We ran DFT-r2SCAN on Hf4ZnInC2 (space group P-6m2, no. 187) and found that its ρλ along the worst axis is 83.5 ×10⁻¹⁶ Ω m².
When Zr2CuZn (space group P4/mmm) is calculated with DFT-r2SCAN, the ρλ along the worst axis is 12.6 ×10⁻¹⁶ Ω m².